{"compound": "YRh2Ge2", "space_group": "I4/mmm, tetragonal", "method": "DFT-r2SCAN", "superconducting temperature at other mu star (0.10) [K]": 0.94, "superconducting temperature at other mu star (0.16) [K]": 0.15}
{"compound": "FeGa2SnO6", "space_group": "P1", "method": "r²SCAN+U", "mean Bader basin volume (Fe) [Å³]": 9.6, "mean Bader basin volume (Ga) [Å³]": 7.3, "mean Bader basin volume (Sn) [Å³]": 10.1, "mean Bader basin volume (O) [Å³]": 12.0}
{"compound": "C2H8Br3CdN", "space_group": "P21/c", "method": "r²SCAN+rVV10 shifted to the HSE06 gap", "refractive index at long wavelengths": 1.78, "electronic permittivity": 3.18, "refractive index at 589 nm": 1.82, "birefringence at long wavelengths": 0.042, "birefringence at 589 nm": 0.046, "Abbe number": 31}
{"compound": "La4Si7", "space_group": "C2221, orthorhombic", "method": "DFT-r2SCAN", "elastic constant (C11) [GPa]": 149, "elastic constant (C12) [GPa]": 50.7, "elastic constant (C13) [GPa]": 27.0, "elastic constant (C22) [GPa]": 128, "elastic constant (C23) [GPa]": 54.8, "elastic constant (C33) [GPa]": 150}
{"compound": "Sc2MgHf", "space_group": "P4/mmm, tetragonal", "method": "DFT-r2SCAN", "wavelength (dip in reflectance) [nm]": 440, "reflectance (dip in reflectance) [%]": 47}
{"compound": "Cd2ZnSe2S", "space_group": "Cmc21, orthorhombic", "system": "sulfur monovacancy (VS)", "method": "DD-RSH-CAM", "remark": "further charges may be stable", "transition level above valence band (+2/0) [eV]": 1.33, "transition level below conduction band (+2/0) [eV]": 1.25}
{"compound": "ScTaO4", "space_group": "I41md, tetragonal", "method": "PET-OMAD-S (machine-learned potential)", "lowest optical phonon at the zone centre (negative if imaginary) [cm⁻¹]": 87.27, "mean lattice thermal conductivity at 300 K [W/(m K)]": 8.623, "lattice thermal conductivity across the c axis at 300 K [W/(m K)]": 7.243, "lattice thermal conductivity along the c axis at 300 K [W/(m K)]": 11.38, "mean lattice thermal conductivity at 300 K with a single isotope of each element [W/(m K)]": 8.624}
{"compound": "SrPt4Si4", "space_group": "I422, tetragonal", "method": "DFT-r2SCAN", "interband ε2 (3 eV)": 19, "interband ε2 (5 eV)": 8.2}
{"compound": "Mn2(PO4)F", "space_group": "C2/c, monoclinic", "method": "r²SCAN+U", "energy above hull [meV/atom]": 0.0, "density [g/cm³]": 3.87}
{"compound": "CoGaTeO6", "space_group": "P42nm, tetragonal", "system": "T/K = 600", "method": "r²SCAN+U", "lattice thermal conductivity within one 100 nm grain (a) [W/(m K)]": 8.3, "lattice thermal conductivity within one 100 nm grain (b) [W/(m K)]": 8.3, "lattice thermal conductivity within one 100 nm grain (c) [W/(m K)]": 9.0}
{"compound": "ZrPdSi", "space_group": "Pnma, orthorhombic", "system": "conduction electrons", "method": "r²SCAN with spin–orbit coupling", "remark": "The undoped crystal's own electrons and holes change the coefficient by 10 μV/K or more up to 10²⁰ per cm³ at 300 K, up to 10²¹ at 600 K and up to 10²¹ at 900 K, and the second set's often at heavier doping and lower temperature too. Those values hang on the overlap, and on giving electrons and holes the same relaxation time. HSE06 gives these bands no gap", "Seebeck coefficient at 600 K (doping 1e+18 per cm³) [μV/K]": -10, "Seebeck coefficient at 600 K (doping 1e+19 per cm³) [μV/K]": -11, "Seebeck coefficient at 600 K (doping 1e+20 per cm³) [μV/K]": -23, "Seebeck coefficient at 600 K (doping 1e+21 per cm³) [μV/K]": -70}
{"compound": "Zr6Al2S", "space_group": "P21/c", "method": "DFT-r2SCAN", "plasma frequency [eV]": 1.69, "rms Fermi velocity [×10⁵ m/s]": 1.66, "resistivity times mean free path [×10⁻¹⁶ Ω m²]": 31.3, "lowest plasma frequency [eV]": 1.35, "highest plasma frequency [eV]": 1.98, "resistivity times mean free path along best axis [×10⁻¹⁶ Ω m²]": 23.5}